First-principles data

DFT-r2SCAN gives orthorhombic AgCuTi₆N₂ (Pmmn) (element: Cu) a principal component of the electric field gradient at the copper nucleus of 4.22 10²¹ V/m², a Cu quadrupolar asymmetry parameter ηQ of 0.74, a ⁶³Cu quadrupole coupling constant of 22.47 MHz and a ν_NQR(⁶³Cu) of 12.23 MHz.